{"compound": "In6Pt4Y", "space_group": "I-42m, tetragonal", "method": "r²SCAN", "bulk modulus [GPa]": 110}
{"compound": "H3ISi", "space_group": "Pmn2_1, orthorhombic", "method": "GLLB-SC", "computed Eg^dir [eV]": 6.378}
{"compound": "matlockite-type ClOSm", "system": "600 K", "method": "r²SCAN", "median speed of heat-carrying phonons along the highest-κ direction [km s⁻¹]": 2.2, "median lifetime of the phonons responsible for heat conduction along the easiest heat-flow direction [ps]": 1.9}
{"compound": "Cl2Hg", "space_group": "Pnma, orthorhombic", "system": "(100) biaxial strain, ε = +4.5%", "method": "HSE06+D3", "lattice strain Δd/d0 of the (100) planes [%]": -2.024}
{"compound": "Bi5HfLa3", "space_group": "P6_3/mcm, hexagonal", "system": "neutral vacant Bi site, 4d site at (1/3, 2/3, 0), Bi-rich limit", "method": "r2SCAN+rVV10", "defect formation energy [eV]": 1.70}
{"compound": "IrO6ScSr", "space_group": "P312, trigonal", "method": "r²SCAN", "average partial charge on strontium by Bader partitioning [e]": 1.70, "average partial charge on scandium by Bader partitioning [e]": 2.10, "average partial charge on iridium by Bader partitioning [e]": 2.45, "average partial charge on oxygen by Bader partitioning [e]": -1.04}
{"compound": "O6OsRa2Sc", "space_group": "Fm-3m, cubic", "method": "r2SCAN shifted to the HSE06 gap", "long-wavelength refractive index": 2.33, "high-frequency relative permittivity": 5.45, "n(589 nm)": 2.55, "lowest photon energy with direct absorption coefficient α_dir ≥ 1 μm⁻¹ [eV]": 2.62, "computed excess of the optical onset over the energy gap [eV]": 0.85, "lowest photon energy with direct absorption coefficient α_dir ≥ 10 μm⁻¹ [eV]": 2.71}
{"compound": "Ga2In3NiY3", "space_group": "P-62m, hexagonal", "method": "r²SCAN", "Ga NQCC (absolute value) [MHz]": 33.2, "highest NQR transition frequency for Ga [MHz]": 16.6}